Computed values

Formula; Symmetry; Functional; Number of electrons in occupied 5d states per La atom; DOS-weighted average of E − EF over occupied La 5d states [eV]; Number of electrons in occupied 4f states per La atom; DOS-weighted average of E − EF over occupied La 4f states [eV]; Number of electrons in occupied 3d states per Ni atom; DOS-weighted average of E − EF over occupied Ni 3d states [eV]
La4NiPt2; C2/m; r²SCAN; 2.1; -2.09; 0.2; -2.26; 8.9; -1.80